First-principles data

[r²SCAN] Li3CeBi2 (space group P-3m1): field gradient Vzz (Bi) = 4.14 ×10²¹ V/m², field gradient's asymmetry (Bi) = 0.02, quadrupole coupling size (Bi) = 42.2 MHz, highest NQR line (Bi) = 7.04 MHz
[r²SCAN] YMoN3 (space group Cmcm, no. 63): field gradient Vzz (Y) = -5.72 ×10²¹ V/m², field gradient's asymmetry (Y) = 0.07, field gradient Vzz (Mo) = -11.7 ×10²¹ V/m², field gradient's asymmetry (Mo) = 0.32, quadrupole coupling size (Mo) = 6.22 MHz, highest NQR line (Mo) = 1.83 MHz
[r2SCAN+rVV10] Fr3Cu3Ta2S8 (space group C2, no. 5): field gradient Vzz (Ta) = -10.6 ×10²¹ V/m², field gradient's asymmetry (Ta) = 0.97, quadrupole coupling size (Ta) = 812 MHz, highest NQR line (Ta) = 156 MHz
[r²SCAN] Sr3Pd8Bi (space group R3m, no. 160): field gradient Vzz (Bi) = 12.5 ×10²¹ V/m², field gradient's asymmetry (Bi) = 0.00, quadrupole coupling size (Bi) = 128 MHz, highest NQR line (Bi) = 21.3 MHz
[r²SCAN] PdPt2B (space group Cmcm, no. 63): field gradient Vzz (Pd) = 3.24 ×10²¹ V/m², field gradient's asymmetry (Pd) = 0.41, quadrupole coupling size (Pd) = 51.7 MHz, highest NQR line (Pd) = 15.0 MHz, field gradient Vzz (B) = -0.17 ×10²¹ V/m²
[r²SCAN] NbV2Mn3 (space group P4/mmm, no. 123): field gradient Vzz (Nb) = -3.16 ×10²¹ V/m², field gradient's asymmetry (Nb) = 0.00, quadrupole coupling size (Nb) = 24.4 MHz, highest NQR line (Nb) = 4.07 MHz, field gradient Vzz (V) = 0.98 ×10²¹ V/m², field gradient's asymmetry (V) = 0.00
[r²SCAN] SrAgZnAl2 (space group Imm2, no. 44): field gradient Vzz (Zn) = 1.88 ×10²¹ V/m², field gradient's asymmetry (Zn) = 0.11, quadrupole coupling size (Zn) = 5.55 MHz, highest NQR line (Zn) = 1.66 MHz
[r²SCAN] BaZnGa (space group Cmce, no. 64): field gradient Vzz (Ba) = -11.2 ×10²¹ V/m², field gradient's asymmetry (Ba) = 0.14, quadrupole coupling size (Ba) = 63.7 MHz, highest NQR line (Ba) = 32.0 MHz, field gradient Vzz (Zn) = 4.68 ×10²¹ V/m², field gradient's asymmetry (Zn) = 0.72
[r2SCAN+rVV10] C18H8B2N4S4 (space group P-1, no. 2): field gradient Vzz (B) = 2.68 ×10²¹ V/m², field gradient's asymmetry (B) = 0.85, quadrupole coupling size (B) = 2.63 MHz, highest NQR line (B) = 1.47 MHz
[r2SCAN+U] NiPtF6 (space group R-3, no. 148): field gradient Vzz (Ni) = -0.46 ×10²¹ V/m², field gradient's asymmetry (Ni) = 0.00, quadrupole coupling size (Ni) = 1.80 MHz, highest NQR line (Ni) = 0.900 MHz, field gradient Vzz (F) = 22.4 ×10²¹ V/m², field gradient's asymmetry (F) = 0.26
[r²SCAN] LaAgTa2O7 (space group I-4m2): field gradient Vzz (Ta) = -10.5 ×10²¹ V/m², field gradient's asymmetry (Ta) = 0.06, quadrupole coupling size (Ta) = 807 MHz, highest NQR line (Ta) = 173 MHz
[r²SCAN] Ca2Sn3 (space group P4/mbm): field gradient Vzz (Ca) = 1.75 ×10²¹ V/m², field gradient's asymmetry (Ca) = 0.50, quadrupole coupling size (Ca) = 1.72 MHz, highest NQR line (Ca) = 0.359 MHz
[r²SCAN] SrPt2SnSb (space group P4/nmm, no. 129): field gradient Vzz (Sr) = 0.96 ×10²¹ V/m², field gradient's asymmetry (Sr) = 0.00, quadrupole coupling size (Sr) = 7.08 MHz, highest NQR line (Sr) = 1.18 MHz, field gradient Vzz (Sn) = -9.87 ×10²¹ V/m², field gradient's asymmetry (Sn) = 0.00
[r²SCAN] AgSbSO2F6 (space group P21/c, no. 14): field gradient Vzz (Ag) = 1.77 ×10²¹ V/m², field gradient's asymmetry (Ag) = 0.49, field gradient Vzz (Sb) = -0.83 ×10²¹ V/m², field gradient's asymmetry (Sb) = 0.28, quadrupole coupling size (Sb) = 10.8 MHz, highest NQR line (Sb) = 3.21 MHz
[r²SCAN] BaCu4SnP2 (space group P4/mmm): field gradient Vzz (Ba) = -4.40 ×10²¹ V/m², field gradient's asymmetry (Ba) = 0.00, quadrupole coupling size (Ba) = 25.1 MHz, highest NQR line (Ba) = 12.6 MHz, field gradient Vzz (Cu) = -5.02 ×10²¹ V/m², field gradient's asymmetry (Cu) = 0.01
[r²SCAN] Ca2NiAgN (space group P4/mmm): field gradient Vzz (Ca) = -5.63 ×10²¹ V/m², field gradient's asymmetry (Ca) = 0.05, quadrupole coupling size (Ca) = 5.55 MHz, highest NQR line (Ca) = 1.19 MHz, field gradient Vzz (Ni) = -2.40 ×10²¹ V/m², field gradient's asymmetry (Ni) = 0.00